DFT results

| crystal | symmetry | system | functional | remark | result |
|---|---|---|---|---|---|
| low-temperature orthorhombic lanthanum cuprate | - | - | PBEsol+DMFT | - | calculated band gap 1.2 eV |
| feldspar-type SrGa₂Si₂O₈ | - | Pm substitutional on Sr, in the growth that favours it most | r2SCAN with HSE06 band edges | - | formation energy with Fermi level in mid gap -0.25 eV |
| Ta₈Nb₂Au | C2/m | - | r2SCAN meta-GGA | - | resistivity times mean free path along worst axis 16.9 ×10⁻¹⁶ Ω m² |
| CrB-type YCo | Cmcm | (010) surface | r2SCAN meta-GGA | - | adsorption energy of O by r2SCAN -2.26 eV; adsorption energy of C by r2SCAN 1.78 eV; adsorption energy of C less that of O by r2SCAN 4.032 eV |
| Rb₈HBr₃Cl₄ | R-3m | - | r2SCAN+rVV10 shifted to the HSE06 gap | - | refractive index at long wavelengths 1.58; electronic permittivity 2.49; refractive index at 589 nm 1.60; birefringence at long wavelengths 0.000; birefringence at 589 nm 0.000; Abbe number 35 |
| dolomite-type CaSn(BO₃)₂ | - | B monovacancy | r2SCAN with HSE06 band edges | further charges may be stable | transition level above valence band (+3/+2) 0.03 eV; transition level below conduction band (+3/+2) 5.86 eV; transition level above valence band (+2/+1) 1.00 eV; transition level below conduction band (+2/+1) 4.88 eV; transition level above valence band (+1/-1) 2.67 eV; transition level below conduction band (+1/-1) 3.22 eV |
| TlNiUS₃ | Cmcm | - | HSE06 hybrid DFT | - | calculated band gap 1.8 eV |
| SrAcAl3O7 | Cmm2 | - | r2SCAN meta-GGA | - | electrons per atom (filled shells, O 2p) 5.2; band centre from the valence band top (filled shells, O 2p) -1.78 eV |